Computed values

DFT (r2SCAN) gives Co2PtAl4 (C2/m) (R-3m order with 100% unlike pairs) a density of states within about 0.4 eV of the Fermi level of 0.400 states/eV per atom.

DFT (r2SCAN) predicts that tetragonal SrLaSn$_{6}$ (P4/mmm, tetragonal) has a plasma frequency of 6.09 eV, a rms Fermi velocity of 9.01 ×10⁵ m/s, a resistivity times mean free path of 12.8 ×10⁻¹⁶ Ω m², a lowest plasma frequency of 5.91 eV, a highest plasma frequency of 6.44 eV and a resistivity times mean free path along best axis of 11.7 ×10⁻¹⁶ Ω m².

r2SCAN+rVV10 gives Na2Tl2P2S6 (C2/m) an elastic constant (C46) of -0.1 GPa.

r2SCAN+rVV10 shifted to the HSE06 gap gives monoclinic RaGdCl$_{5}$ (C2/c, monoclinic) a refractive index at long wavelengths of 1.82, an electronic permittivity of 3.30, a refractive index at 589 nm of 1.84, a birefringence at long wavelengths of 0.029, a birefringence at 589 nm of 0.030 and a Abbe number of 50.

DFT (r2SCAN) predicts that monoclinic Hf$_{6}$C$_{3}$O$_{2}$N (C2/m, monoclinic) has an electrons per atom (filled shells, N 2p) of 4.1 and a band centre from the Fermi level (filled shells, N 2p) of -5.48 eV.

hybrid DFT (HSE06) predicts that monoclinic NdTaO$_{4}$ (neodymium orthotantalate) (P2$_{1}$/c, monoclinic) (remark: 4f levels left out) has a theoretical least direct gap of 5.35 eV.

DFT (r2SCAN) predicts that rhombohedral Fe$_{2}$Ni$_{3}$ (R$\bar{3}$m, rhombohedral) has a nearest neighbours (Fe–Ni) of 2.49 Å and a nearest neighbours (Ni–Ni) of 2.50 Å.

DFT (r2SCAN) gives monoclinic ZnBeSi$_{2}$N$_{4}$ (Pc, monoclinic) a density of 4.17 g/cm³, an energy above competing phases of 31 meV/atom and a cohesive energy of 5.37 eV/atom.